Formula, System, Functional, Theoretical minimum direct band gap [eV], Total energy per atom referenced to zero strain [meV per atom], σ_shear [GPa], measured
chalcopyrite silver indium sulfide, +1.5% shear strain between [100] and [001], B3LYP, 1.702, 0.465, 0.380, "unstrained AgInS2 (chalcopyrite, I-42d): band gap = 1.9 eV (direct, at unspecified low temperature, electroreflectance)"